First-principles data

Task: estimate the r²SCAN+rVV10 result for KScAsF (P4/mmm, no. 123).
Answer: magnetic moment 0.00 μB/formula unit

Q: What does DFT (r2SCAN) give for Na₂Fe₂O₃F₂ (C2/m, no. 12)?
A: The net moment per formula unit is 0.00 μB.

Task: estimate the r²SCAN-L result for L10 NiPt.
Answer: net magnetic moment 1.10 μB per formula unit

Task: estimate the DFT-PBEsol result for La₂Co₂O₃S₂ (I4/mmm, no. 139) (remark: not the ground state).
Answer: magnetic moment per formula unit 5.18 μB

Q: What does hybrid DFT (HSE06) give for 9R-silicon carbide?
A: The total spin moment is 0.00 μB/formula unit.

Q: What does DFT (r2SCAN) give for CuAu₃F₉ (C222₁, no. 20)?
A: The net moment per formula unit is 1.00 μB.

Task: estimate the hybrid DFT (HSE06) result for CdPt₃O₆ (Cmmm, no. 65).
Answer: magnetic moment 0.00 μB/formula unit

Q: What does DFT (r2SCAN) give for scandium polonide (Fm3̄m, no. 225) (remark: the magnetic order is undecided)?
A: The total magnetic moment is 0.00 μB per formula unit.

Task: estimate the PBE+U result for NaGdTi₂O₆ (Pmn2₁, no. 31).
Answer: magnetic moment 7.0 μB/formula unit

Q: What does DFT (LDA) give for Ti2VSn2S10 (C2/m) (remark: another spin order may be lower)?
A: The total spin moment is 0.99 μB/formula unit.

Q: What does r²SCAN+rVV10 give for Mg2CoH5 (I4mm)?
A: The net magnetic moment is 0.00 μB per formula unit.

Task: estimate the DFT (r2SCAN) result for Sr₃Co₂Ge₇ (Cmmm, no. 65).
Answer: total magnetic moment per formula unit 0.00 μB

Task: estimate the DFT (r2SCAN) result for Ti2WB2 (P4/mbm).
Answer: magnetic moment per formula unit 0.00 μB

Q: What does r²SCANh give for Tl₃TaO₄ (P6₃/m, no. 176)?
A: The net moment is 0.00 μB/formula unit.

Q: What does DFT (r2SCAN) give for stishovite (SiO2) (P42/mnm)?
A: The net moment per formula unit is 0.00 μB.

Task: estimate the r²SCAN+rVV10 result for Pb₄SBr₆ (Imm2, no. 44).
Answer: total magnetic moment per formula unit 0.00 μ_B